LAK predicts that NbWMoC3 (Amm2) has a unit cell volume of 132.2 Å³ and a number of formula units Z of 2. DFT-r2SCAN predicts that Zn2Al2O5 (#4) has a cell volume (Z = 8) of 720.0 Å³. DFT-HSE06 gives AlPd6Te (#123) a conventional cell volume of 123.9 Å³ and a number of atoms in the cell of 8. DFT-PBE gives Na2MgSn (P63/mmc) a unit cell volume of 225.8 Å³, a number of formula units Z of 2 and a volume per atom of 28.23 Å³. DFT-PBE predicts that In2AlSb3 (#156) has a unit-cell volume (6 atoms) of 206.1 Å³. SCAN predicts that L10 FeNi (P4/mmm) has a cell volume V of 21.92 Å³ and a number of formula units Z of 1. DFT-HSE06 predicts that Ba2ZrGeO6 (P4/mmm) has a unit-cell volume (Z = 1) of 133.7 Å³ and a volume per atom of 13.37 Å³. DFT-r2SCAN gives Rh5ZnGa4 (P4/mmm) a volume of the conventional unit cell of 134.6 Å³, a number of formula units Z of 1 and a volume per atom of 13.46 Å³.